{"formula": "BaLaMnO4", "sg": "I4mm", "xc": "optB88-vdW", "remark": "doubtful: it includes the strain energy of another functional's geometry", "E_f [eV atom⁻¹]": -2.96}
{"formula": "Ga2CaTe4", "sg": "P-3m1, No. 164", "xc": "DFT-r2SCAN", "volume per atom [Å³ per atom]": 33.7}